Simulation summary

Formula	Space group	Case	Functional	Remark	Result
FeLiGe2O6	C2/c, no. 15	-	r²SCAN+U and HSE06	-	electronic permittivity 3.63; ionic permittivity 6.91; refractive index 1.91; birefringence 0.044; reflectance below the gap 0.097; electronic polarisability 12.2 Å³ per formula unit
ZrK2RbF7	Cm, no. 8	-	DFT-HSE06	-	calculated least direct gap 8.46 eV; calculated band gap with spin-orbit coupling 8.43 eV
SbGaF6	R-3, no. 148	-	DFT-PBEsol	-	formation energy -2.4 eV/atom
BeAg2SiSe4	I-4, no. 82	substitutional lithium on the beryllium site, in the growth that favours it most	r²SCAN with HSE06 band edges	-	formation energy with Fermi level in mid gap -0.13 eV
Al2Ag2SeS3	C2, no. 5	-	PET-MAD-S 1.6 (machine-learned potential)	-	shear modulus (Hill average) 18.48 GPa; Young's modulus (Hill average) 50.34 GPa; Poisson's ratio (Hill average) 0.362; longitudinal speed of sound in a polycrystal 4.516 km/s; transverse speed of sound in a polycrystal 2.099 km/s; elastic Debye temperature 251.1 K
La3Mo4O16F	P-1	F vacancy	DFT-HSE06	further charges may be stable	transition level above valence band (+1/0) 4.13 eV; transition level below conduction band (+1/0) 0.96 eV
Cu4IrLa	Cmmm, no. 65	-	DFT-r2SCAN	-	plasma frequency 4.21 eV; rms Fermi velocity 6.04 ×10⁵ m/s; resistivity times mean free path 17.7 ×10⁻¹⁶ Ω m²; lowest plasma frequency 2.98 eV; highest plasma frequency 5.35 eV; resistivity times mean free path along best axis 11.2 ×10⁻¹⁶ Ω m²
Fe4VTi3	P4/mmm, no. 123	substitutional manganese on the iron site (8-fold site), 1 in 16	DFT-PBEsol	-	substitution energy 0.0 eV